Calculated properties

[r2SCAN+rVV10] Br6HgNpSn [P312]: total magnetic moment per atom = 0.33 μB/atom
[r2SCAN+rVV10] FSb3Sr5 [I4/mcm], (112) surface plane, terminated by half a layer of Sr2F2 over Sr: offset of the empty surface band minimum below the bulk CBM = 0.27 eV, mean in-plane tensile surface stress = 0.4 N/m
[r2SCAN meta-GGA] AgPS4Zn [I-4], at 600 K: cubic force at classical thermal amplitudes (% of harmonic) = 26, percentage of the inverse lifetime of heat-carrying phonons due to four-phonon collisions = 34, coherence contribution to lattice thermal conductivity in percent = 19
[r2SCAN meta-GGA] GaAlAs2 [P3m1]: computed band-gap energy = 1.20 eV
[r2SCAN meta-GGA] Ag2Mg7Sr3 [R-3m]: Sr 4d projected DOS at the Fermi level (states/eV per Sr atom) = 1.16, Ag 4d projected DOS at the Fermi level (states/eV per Ag atom) = 0.031
[HSE06 hybrid DFT] CdSe2Zn [P-4m2], point defect Li_Cd: charge-state transition level (+/0) referenced to the VBM = 0.01 eV, charge-state transition level (+/0) under the CBM = 1.83 eV, charge-state transition level (0/-) referenced to the VBM = 0.08 eV, charge-state transition level (0/-) under the CBM = 1.76 eV
[r2SCAN+rVV10 with HSE06 band edges] Cd3S2Te [Fdd2], point defect N_Te (remark: further charges may be stable): charge-state transition level (0/-) referenced to the VBM = 0.21 eV, charge-state transition level (0/-) under the CBM = 1.47 eV
[r2SCAN meta-GGA] GeHfV [P4/nmm]: ρ × λ (worst axis) = 47.4 ×10⁻¹⁶ Ω m²
[r2SCAN meta-GGA] Ni6SnTi [P4/mmm]: Vzz at the Ti nucleus = 0.79 ×10²¹ V/m², η of the EFG at Ti = 0.00, unsigned quadrupole coupling constant (QCC) of Ti = 4.75 MHz, frequency of the uppermost Ti NQR line = 1.02 MHz, Vzz at the Sn nucleus = 1.81 ×10²¹ V/m², η of the EFG at Sn = 0.00
[r2SCAN+D3(BJ)] wurtzite beryllium monosulfide: computed band-gap energy = 4.05 eV; vs measured: BeS (F-43m): band gap 5.5 eV
[an optimally tuned hybrid with spin-orbit coupling] Bi2O6Sr [P-31m]: computed band-gap energy = 3.30 eV; vs measured: optical gap 2.0 eV (diffuse reflectance)
[r2SCAN meta-GGA] Ba2CaSr6 [C2/m]: η of the EFG at Ba = 0.60, η of the EFG at Ca = 0.30
[r2SCAN+rVV10] Ag2CdGeCl6 [R3]: distance to the convex hull = 64 meV/atom, atomization energy per atom = 2.90 eV per atom, crystal density = 4.28 g cm⁻³
[r2SCAN+U shifted to the HSE06 gap] Au2F8Mn [P2_1/c]: refractive index n (λ → ∞) = 1.79, ion-clamped dielectric constant = 3.21, refractive index at a wavelength of 589 nm = 1.92, Δn(λ → ∞) = 0.318, optical anisotropy Δn (589 nm) = 0.443, direct absorption onset at α = 1 μm⁻¹ = 2.66 eV
[r2SCAN meta-GGA] CoSi2–InAlP2(110) interface: interfacial energy = 1.50 J m-2
[r2SCAN+rVV10] Cl4Rb2S [I4/mmm]: E_f = -1.41 eV per atom